Computed values

[r²SCAN0] O28 Ru1 Si7 Y8 (Cm, #8): density ρ = 4.21 g/cm³, decomposition energy ΔEd (compound minus competing phases) = 55 meV atom⁻¹
[r²SCAN with HSE06 band edges] Co1 Ge1 Te1 (Pbca, #61), fluorine-for-tellurium substitution: (+/0) CTL above the VBM = 0.21 eV, (+/0) CTL below the CBM = 0.58 eV
[r²SCAN+rVV10] Ba2Cd3Bi4 intermetallic (Cmce, #64): 5d-projected local density of states at the Fermi level per eV per barium atom = 0.17, 4d-projected local density of states at the Fermi level per eV per cadmium atom = 0.011, 6s-projected local density of states at the Fermi level per eV per bismuth atom = 0.014, 6p-projected local density of states at the Fermi level per eV per bismuth atom = 0.56
[r2SCAN meta-GGA] HfVB3 (hafnium vanadium boride) (Cmcm, #63): bare plasma frequency ωpl = 3.34 eV, rms band velocity at the Fermi level = 4.64 ×10⁵ m/s, electrical resistivity times electron MFP = 22.6 ×10⁻¹⁶ Ω m², minimum unscreened plasma frequency = 3.15 eV, max. plasma freq. = 3.61 eV, figure of merit ρλ along the optimal transport axis = 18.4 ×10⁻¹⁶ Ω m²
[RPA@r²SCAN] TiW3 intermetallic (Fm-3m, #225): ΔHf = -0.03 eV atom⁻¹
[r2SCAN meta-GGA] NiPt8 (I4/mmm): 3d-projected local density of states at the Fermi level per eV per nickel atom = 0.64, 5d-projected local density of states at the Fermi level per eV per platinum atom = 0.82
[r²SCAN+rVV10 with HSE06 band edges] ordered GeSe0.75S0.25 (P-1, #2), selenium self-interstitial (remark: further charges may be stable): (2+/0) CTL above the VBM = 0.15 eV, (2+/0) CTL below the CBM = 1.30 eV, (0/2−) CTL above the VBM = 0.90 eV, (0/2−) CTL below the CBM = 0.55 eV
[r²SCAN+rVV10 with HSE06 band edges] MoTe2 (P-6m2), Ta on Mo's site, site 2h at 1/3 2/3 0.32: (0/−) CTL above the VBM = 0.33 eV, (0/−) CTL below the CBM = 0.94 eV
[HSE06 hybrid DFT] hexagonal lanthanum sesquioxide, Va_O-mediated Cl_O diffusion, q = +3 (remark: The guest and the vacancy have formal charges of one sign, so they may repel, and be kept together only by the definition; In r2SCAN a form with the empty site further from the guest, or the host further rearranged, lies up to 0.2 eV below the lowest compact form): migration energy in the (0 0 1) plane = 0.93 eV
[r2SCAN meta-GGA] O8 P2 Sr1 Ti1 (C2/c, #15): ΔHf = -3.01 eV atom⁻¹
[HSE06 hybrid DFT] Ba6 O1 Si2 (P2_1/c, #14), (001) surface, terminated by O over 2 Ba, from the bulk band edges: VBM depth below vacuum = 2.07 eV
[r²SCAN+D3(BJ)] Ga2S3 (Cm), Zn substituting for Ga (site 4 of 4), 1 in 12 (remark: doubtful): total magnetic moment per cell = 0.333 Bohr magnetons, largest atomic spin magnetic moment = 0.054 Bohr magnetons